r2SCAN predicts that KCuHF6 [P1] has an electrons per atom (filled shells, K 3p) of 6.0, a band centre from the valence band top (filled shells, K 3p) of -9.08 eV, an electrons per atom (filled shells, Cu 3d) of 8.5, a band centre from the valence band top (filled shells, Cu 3d) of -3.95 eV, an electrons per atom (filled shells, H 1s) of 0.3 and a band centre from the valence band top (filled shells, H 1s) of -6.23 eV.
r2SCAN predicts that trigonal CaO<sub>6</sub>PtRh [#163] has an elastic constant (C11) of 227 GPa, an elastic constant (C12) of 121 GPa, an elastic constant (C13) of 75.5 GPa, an elastic constant (C33) of 102 GPa, an elastic constant (C44) of 48.8 GPa and an elastic constant (C15) of 8.8 GPa.